Simulation summary

Task: estimate the r2SCAN result for MnCo₃Ga₄ intermetallic (P4/mmm).
Answer: interband ε2 at 3 eV 11 and interband ε2 at 5 eV 10